First-principles data

Calculations on ScHfZrAl [Pmmm] with r2SCAN yield an absorption cross section per particle volume (C_abs/V) for a small sphere immersed in water, 400 to 700 nm of 17 μm²/μm³ and an absorption cross section per particle volume (C_abs/V) for a small sphere immersed in water, 700 to 1350 nm of 4.0 μm²/μm³.
With r2SCAN, we obtain for HfPdGa [P-62c] an absorption cross section per particle volume (C_abs/V) for a small sphere immersed in water, 400 to 700 nm of 12 μm²/μm³ and an absorption cross section per particle volume (C_abs/V) for a small sphere immersed in water, 700 to 1350 nm of 3.4 μm²/μm³.
With r2SCAN, we obtain for Sc3Cu2Ga4 [C2/m] an absorption cross section per particle volume (C_abs/V) for a small sphere immersed in water, 400 to 700 nm of 17 μm²/μm³ and an absorption cross section per particle volume (C_abs/V) for a small sphere immersed in water, 700 to 1350 nm of 5.2 μm²/μm³.
Calculations on Ba3Mg7Pt4 [C2/m] with r2SCAN yield an absorption cross section per particle volume (C_abs/V) for a small sphere immersed in water, 400 to 700 nm of 27 μm²/μm³ and an absorption cross section per particle volume (C_abs/V) for a small sphere immersed in water, 700 to 1350 nm of 5.5 μm²/μm³.
Calculations on Ba2AuAl7 [P4mm] with r2SCAN yield an absorption cross section per particle volume (C_abs/V) for a small sphere immersed in water, 400 to 700 nm of 13 μm²/μm³ and an absorption cross section per particle volume (C_abs/V) for a small sphere immersed in water, 700 to 1350 nm of 5.7 μm²/μm³.
Calculations on Ti3Ni2Zn3 [P-62m] with r2SCAN yield an absorption cross section per particle volume (C_abs/V) for a small sphere immersed in water, 400 to 700 nm of 14 μm²/μm³ and an absorption cross section per particle volume (C_abs/V) for a small sphere immersed in water, 700 to 1350 nm of 4.6 μm²/μm³.
Calculations on Ba4PdAu3 [Pmm2] with r2SCAN yield an absorption cross section per particle volume (C_abs/V) for a small sphere immersed in water, 400 to 700 nm of 27 μm²/μm³ and an absorption cross section per particle volume (C_abs/V) for a small sphere immersed in water, 700 to 1350 nm of 11 μm²/μm³.
Calculations on CaCu2GaAl [P4/nmm] with r2SCAN yield an absorption cross section per particle volume (C_abs/V) for a small sphere immersed in water, 400 to 700 nm of 29 μm²/μm³ and an absorption cross section per particle volume (C_abs/V) for a small sphere immersed in water, 700 to 1350 nm of 3.3 μm²/μm³.
Calculations on Rh5Ir4Cu [P4/mmm] with r2SCAN yield an absorption cross section per particle volume (C_abs/V) for a small sphere immersed in water, 400 to 700 nm of 7.0 μm²/μm³ and an absorption cross section per particle volume (C_abs/V) for a small sphere immersed in water, 700 to 1350 nm of 1.7 μm²/μm³.
With r2SCAN, we obtain for Ca2MgZn3Ge4 [P-4m2] an absorption cross section per particle volume (C_abs/V) for a small sphere immersed in water, 400 to 700 nm of 10 μm²/μm³ and an absorption cross section per particle volume (C_abs/V) for a small sphere immersed in water, 700 to 1350 nm of 7.3 μm²/μm³.
Calculations on CaMg4Ge2 [P42/mnm] with r2SCAN yield an absorption cross section per particle volume (C_abs/V) for a small sphere immersed in water, 400 to 700 nm of 12 μm²/μm³ and an absorption cross section per particle volume (C_abs/V) for a small sphere immersed in water, 700 to 1350 nm of 4.0 μm²/μm³.
With r²SCAN+rVV10, we obtain for Sn2Te2Se [R-3m] an absorption cross section per particle volume (C_abs/V) for a small sphere immersed in water, 400 to 700 nm of 12 μm²/μm³ and an absorption cross section per particle volume (C_abs/V) for a small sphere immersed in water, 700 to 1350 nm of 7.2 μm²/μm³.
With r2SCAN, we obtain for Y3GeO2 [Immm] an absorption cross section per particle volume (C_abs/V) for a small sphere immersed in water, 400 to 700 nm of 22 μm²/μm³ and an absorption cross section per particle volume (C_abs/V) for a small sphere immersed in water, 700 to 1350 nm of 14 μm²/μm³.
With r2SCAN, we obtain for SrPd2Zn9 [I41/amd] an absorption cross section per particle volume (C_abs/V) for a small sphere immersed in water, 400 to 700 nm of 18 μm²/μm³ and an absorption cross section per particle volume (C_abs/V) for a small sphere immersed in water, 700 to 1350 nm of 3.3 μm²/μm³.
With r2SCAN, we obtain for Ag2Al [Pnma] an absorption cross section per particle volume (C_abs/V) for a small sphere immersed in water, 400 to 700 nm of 17 μm²/μm³ and an absorption cross section per particle volume (C_abs/V) for a small sphere immersed in water, 700 to 1350 nm of 3.6 μm²/μm³.
Calculations on Sc2Ni3P4 [P-4m2] with r2SCAN yield an absorption cross section per particle volume (C_abs/V) for a small sphere immersed in water, 400 to 700 nm of 16 μm²/μm³ and an absorption cross section per particle volume (C_abs/V) for a small sphere immersed in water, 700 to 1350 nm of 5.9 μm²/μm³.
With r2SCAN, we obtain for Zr4PdSn [P4/mcc] an absorption cross section per particle volume (C_abs/V) for a small sphere immersed in water, 400 to 700 nm of 17 μm²/μm³ and an absorption cross section per particle volume (C_abs/V) for a small sphere immersed in water, 700 to 1350 nm of 5.2 μm²/μm³.
Calculations on Ti6Si2B [P-62m] with r2SCAN yield an absorption cross section per particle volume (C_abs/V) for a small sphere immersed in water, 400 to 700 nm of 14 μm²/μm³ and an absorption cross section per particle volume (C_abs/V) for a small sphere immersed in water, 700 to 1350 nm of 4.0 μm²/μm³.
Calculations on Pd5CuP [P4/mmm] with r2SCAN yield an absorption cross section per particle volume (C_abs/V) for a small sphere immersed in water, 400 to 700 nm of 17 μm²/μm³ and an absorption cross section per particle volume (C_abs/V) for a small sphere immersed in water, 700 to 1350 nm of 4.9 μm²/μm³.
Calculations on RhAuZn [P63/mmc] with r2SCAN yield an absorption cross section per particle volume (C_abs/V) for a small sphere immersed in water, 400 to 700 nm of 18 μm²/μm³ and an absorption cross section per particle volume (C_abs/V) for a small sphere immersed in water, 700 to 1350 nm of 3.7 μm²/μm³.
Calculations on Ta4NbMo3 [Pmmm] with r2SCAN yield an absorption cross section per particle volume (C_abs/V) for a small sphere immersed in water, 400 to 700 nm of 13 μm²/μm³ and an absorption cross section per particle volume (C_abs/V) for a small sphere immersed in water, 700 to 1350 nm of 4.3 μm²/μm³.
Calculations on VRuRhPt [Pmmm] with r2SCAN yield an absorption cross section per particle volume (C_abs/V) for a small sphere immersed in water, 400 to 700 nm of 6.0 μm²/μm³ and an absorption cross section per particle volume (C_abs/V) for a small sphere immersed in water, 700 to 1350 nm of 2.1 μm²/μm³.
Calculations on Zr4Rh3Pd [Pm] with r2SCAN yield an absorption cross section per particle volume (C_abs/V) for a small sphere immersed in water, 400 to 700 nm of 12 μm²/μm³ and an absorption cross section per particle volume (C_abs/V) for a small sphere immersed in water, 700 to 1350 nm of 5.1 μm²/μm³.
Calculations on BaAu [Pm-3m] with r2SCAN yield an absorption cross section per particle volume (C_abs/V) for a small sphere immersed in water, 400 to 700 nm of 32 μm²/μm³ and an absorption cross section per particle volume (C_abs/V) for a small sphere immersed in water, 700 to 1350 nm of 15 μm²/μm³.
With r2SCAN, we obtain for La6Rh4Pd [I-42m] an absorption cross section per particle volume (C_abs/V) for a small sphere immersed in water, 400 to 700 nm of 13 μm²/μm³ and an absorption cross section per particle volume (C_abs/V) for a small sphere immersed in water, 700 to 1350 nm of 5.5 μm²/μm³.
With r2SCAN, we obtain for LaNi2Ge3 [I4/mmm] an absorption cross section per particle volume (C_abs/V) for a small sphere immersed in water, 400 to 700 nm of 16 μm²/μm³ and an absorption cross section per particle volume (C_abs/V) for a small sphere immersed in water, 700 to 1350 nm of 7.1 μm²/μm³.
Calculations on Cu2PdTe6 [P-31m] with r²SCAN+rVV10 yield an absorption cross section per particle volume (C_abs/V) for a small sphere immersed in water, 400 to 700 nm of 15 μm²/μm³ and an absorption cross section per particle volume (C_abs/V) for a small sphere immersed in water, 700 to 1350 nm of 2.1 μm²/μm³.
Calculations on NdTl3 [Pm-3m] with r2SCAN yield an absorption cross section per particle volume (C_abs/V) for a small sphere immersed in water, 400 to 700 nm of 16 μm²/μm³ and an absorption cross section per particle volume (C_abs/V) for a small sphere immersed in water, 700 to 1350 nm of 3.4 μm²/μm³.
Calculations on Ce2NbWN6 [P21/c] with r2SCAN yield an absorption cross section per particle volume (C_abs/V) for a small sphere immersed in water, 400 to 700 nm of 14 μm²/μm³ and an absorption cross section per particle volume (C_abs/V) for a small sphere immersed in water, 700 to 1350 nm of 4.5 μm²/μm³.
With r2SCAN, we obtain for ZrTi3Cu2 [P4mm] an absorption cross section per particle volume (C_abs/V) for a small sphere immersed in water, 400 to 700 nm of 15 μm²/μm³ and an absorption cross section per particle volume (C_abs/V) for a small sphere immersed in water, 700 to 1350 nm of 4.0 μm²/μm³.
With r2SCAN, we obtain for dihafnium silicide (Hf2Si) [P63/mmc] an absorption cross section per particle volume (C_abs/V) for a small sphere immersed in water, 400 to 700 nm of 12 μm²/μm³ and an absorption cross section per particle volume (C_abs/V) for a small sphere immersed in water, 700 to 1350 nm of 4.2 μm²/μm³.
Calculations on MoIr2Pt [Ama2] with r2SCAN yield an absorption cross section per particle volume (C_abs/V) for a small sphere immersed in water, 400 to 700 nm of 6.5 μm²/μm³ and an absorption cross section per particle volume (C_abs/V) for a small sphere immersed in water, 700 to 1350 nm of 3.3 μm²/μm³.